DFT results

When the (100) surface of SrHfGeO5 in C2/c (against: GaN) is calculated with HSE06, as a correction to r²SCAN, the HSE06 depth of the valence band maximum below the vacuum level is 7.50 eV and the surface EA (HSE06) is 2.03 eV.